ScNi5Si2 [Immm] by r2SCAN => Im ε_inter at ħω = 3 eV 11, Im ε_inter at ħω = 5 eV 7.6
Bi3AsTe3 [P21/m, No. 11], (001) face, terminated by Te over BiTe, from the bulk band edges by HSE06 => valence band maximum below the vacuum level 4.91 eV
Ca2Rh2Zn3Ga [Cm, No. 8] by r2SCAN => electronic DOS at the Fermi energy 0.34 per eV per atom
Hf4Nb2Al3C3 [C2/c, No. 15], neutral C_Al center (site 1 of 2), supercell of 24 atoms by PBEsol => electronic DOS in a window of about ±0.4 eV centered on the Fermi energy 0.361 states/eV per atom